Formula; Space group; Functional; Power conversion efficiency under 638 nm laser illumination [%]; PV cell fill factor under monochromatic laser light at 638 nm [%]; Short-circuit responsivity under a 638 nm laser [mA/W]; Voc under 638 nm laser irradiation [V]
YSb3Te6; P21/m; a photovoltaic cell's simulation (drift-diffusion, with HSE06's gap and AMSET on r2SCAN's bands); 4.43; 51; 514; 0.17